- Ga₂In₃Mg₄ (space group C2/m, No. 12): DFT (r2SCAN) ρλ product along the least favorable axis 25.0 ×10⁻¹⁶ Ω m²